Simulation summary

PET-OMat-S (machine-learned potential) gives AsIn3PSb (No. 36) a volume of the unit cell of 616.5 Å³ and a number of formula units Z of 4.

MACE-MPA-0+D3(BJ) (machine-learned potential) gives MgZn4O5 (R3m) a unit cell volume (hexagonal axes, 30 atoms) of 363.3 Å³.

BEEF-vdW gives Fe2Co5Ni (I4/mmm) a conventional cell volume of 179.8 Å³, a number of atoms in the cell of 16 and a volume per atom of 11.24 Å³.

MACE-MPA-0 (machine-learned potential) gives HfZrAsP (P-3m1) a volume of the unit cell of 153.5 Å³ and a number of formula units Z of 2.